Simulation summary

## Sr3Zn2Sc2As2O5 (I4/mmm), (105) surface
r²SCAN results
remark: may be polar
surface energy: 0.99 J/m2

## Ga7Rh3 (110) (Im-3m, no. 229)
r²SCAN results
surface energy: 0.99 J/m2